Laboratory data

In the laboratory, Mn0.3333TiS2 shows a Sommerfeld coefficient of 90 mJ/(mol K²).
In the laboratory, TlV6S8 (P63, polycrystal, Nb3Te4 type) shows a Sommerfeld coefficient of 164 mJ/(mol K²).
In the laboratory, NdOs4Sb12 (filled skutterudite, from fit with Debye and Einstein terms) shows a Sommerfeld coefficient of 520 mJ/(mol K²).
In the laboratory, Mo0.5Re0.5 (bcc) shows a Sommerfeld coefficient of 4.4 mJ/(mol K²).
In the laboratory, Ce5Rh3 (Pu5Rh3 type, high-temperature value, above magnetic transition, zero field) shows a Sommerfeld coefficient of 220 mJ/(mol K²).
In the laboratory, Ti2AlN (MAX phase) shows a Sommerfeld coefficient of 5.92 mJ/(mol K²).
In the laboratory, Ir (fcc) shows a Sommerfeld coefficient of 3.15 mJ/(mol K²).
According to lab measurements, UBe13 (low-temperature C/T) has a Sommerfeld coefficient of 1100 mJ/(mol K²).
According to lab measurements, CeInPt4 has a Sommerfeld coefficient of 2500.2 mJ/(mol K²).
In the laboratory, Co1.015Si shows a Sommerfeld coefficient of 3.32 mJ/(mol K²).
According to lab measurements, TiBe2 has a Sommerfeld coefficient of 56.1 mJ/(mol K²).
In the laboratory, Pd (about 99.99% pure, calorimetric) shows a Sommerfeld coefficient of 9.31 mJ/(mol K²).
In the laboratory, Au shows a Sommerfeld coefficient of 0.73 mJ/(mol K²).
In the laboratory, Lu shows a Sommerfeld coefficient of 8.194 mJ/(mol K²).
According to lab measurements, PdH0.81 (approximate, 1.2 to 4.2 K) has a Sommerfeld coefficient of 1.5 mJ/(mol K²).
According to lab measurements, CeCoGe3 has a Sommerfeld coefficient of 32 mJ/(mol K²).
According to lab measurements, Sr has a Sommerfeld coefficient of 3.6 mJ/(mol K²).
In the laboratory, Os shows a Sommerfeld coefficient of 2.34 mJ/(mol K²).
In the laboratory, Sr(Cu0.98Zn0.02)2O3 (T-linear term from spin excitations, not conduction electrons) shows a Sommerfeld coefficient of 7.02 mJ/(mol K²).
In the laboratory, NbC0.86 shows a Sommerfeld coefficient of 2.21 mJ/(mol K²).
In the laboratory, UBe13 shows a Sommerfeld coefficient of 750 mJ/(mol K²).
According to lab measurements, NpPd5Al2 (I4/mmm) has a Sommerfeld coefficient of 200 mJ/(mol K²).
According to lab measurements, Li2Pd3B (P4332, normal state in field above Hc2) has a Sommerfeld coefficient of 8.28 mJ/(mol K²).
According to lab measurements, UPdSn (P63mc, GaGeLi type) has a Sommerfeld coefficient of 5.1 mJ/(mol K²).